First-principles data

- SnCd4Se5 in I-4: r²SCAN+rVV10+SOC unit cell volume (Z = 2) 600.6 Å³
- Cd3Ga2GeO8 in Cm: SevenNet-0 (machine-learned potential) unit cell volume 356.0 Å³, number of formula units Z 2, volume per atom 12.72 Å³
- NiAl2 in Fm-3m: EAM (force field) unit cell volume 203.5 Å³, number of atoms in the cell 12
- BaCdH4F8 in F222: DFT (PBEsol) unit cell volume (56 atoms) 693.3 Å³
- Bi2Hg3S2Cl8 in C2/m: RPBE (remark: it relaxed far from the starting structure) unit cell volume 1053 Å³, number of formula units Z 2, volume per atom 35.09 Å³
- GeSn5N8 in F-43m: PET-OMat-S (machine-learned potential) unit cell volume 731.0 Å³, number of formula units Z 4, volume per atom 13.05 Å³
- AgCu2Al3 in Fmm2: EAM (force field) unit cell volume 378.4 Å³, number of atoms in the cell 24, volume per atom 15.77 Å³
- Fe6Zn in R-3: DFT (r2SCAN) unit cell volume (hexagonal axes) 249.7 Å³, number of atoms in the cell 21, volume per atom 11.89 Å³
- HgZn3SeTe3 in Pmm2: DFT (r2SCAN) unit cell volume 228.3 Å³, number of formula units Z 1
- ThCr2Si2-type BaPd2As2: HSEsol unit cell volume 202.4 Å³, number of formula units Z 2
- CsHg2TlTe3Se in P1: DFT (PBEsol) unit cell volume (8 atoms) 303.0 Å³
- WSCl4 in P-1: PET-MAD-S 1.6+D3(BJ) (machine-learned potential) unit cell volume 307.6 Å³, number of formula units Z 2